Simulation summary

r2SCAN predicts that orthorhombic La₂Co₂Ga in Immm, No. 71 has a d(log moment)/d(log volume) of 3.19 and a hydrostatic bulk modulus of 55.3 GPa.